First-principles data

With r²SCAN, we obtain for ScCoGa2 (space group Cmcm) a net moment per formula unit of 0.00 μB.